Simulation summary

crystal & space group & method & result & measured \\
\hline
C$_{16}$H$_{12}$BClN$_2$ & #4 & r2SCAN+rVV10 & E_above_hull 208 meV/atom; cohesive energy 5.36 eV per atom; volumetric mass density 1.50 g/cc & - \\
WGaSrO$_5$ & #15 & r2SCAN+U & E_above_hull 64 meV/atom; volumetric mass density 6.43 g/cc & - \\
BaV2O6 & P-31m & r2SCAN & E_above_hull 94 meV/atom; cohesive energy 5.91 eV per atom; volumetric mass density 4.54 g/cc & - \\
W$_2$Ag$_3$Na$_3$O$_6$F$_6$ & #148 & r2SCAN & E_above_hull 0.0 meV/atom; cohesive energy 4.71 eV per atom; volumetric mass density 5.97 g/cc; ΔH$_f$ (incl. SOC) -2.202 eV per atom & - \\
Sn$_2$SrGeBr$_8$ & #10 & r2SCAN+rVV10 & E_above_hull 57 meV/atom; cohesive energy 3.17 eV per atom; volumetric mass density 4.26 g/cc; ΔH$_f$ (incl. SOC) -1.098 eV per atom & - \\
PbKPS$_4$ & #62 & r2SCAN+rVV10 & E_above_hull 0.0 meV/atom; cohesive energy 3.66 eV per atom; volumetric mass density 3.77 g/cc; ΔH$_f$ (incl. SOC) -0.781 eV per atom & PbKPS4 (orthorhombic): density = 3.665 g/cm³ (single crystal, calculated from lattice parameters, X-ray) \\
La2CuFeO6 & P21/c & r2SCAN+U & E_above_hull 0.0 meV/atom; volumetric mass density 6.92 g/cc & - \\
GaHfSbO6 & P42nm & r2SCAN & E_above_hull 35 meV/atom; cohesive energy 5.63 eV per atom; volumetric mass density 7.55 g/cc; ΔH$_f$ (incl. SOC) -2.425 eV per atom & - \\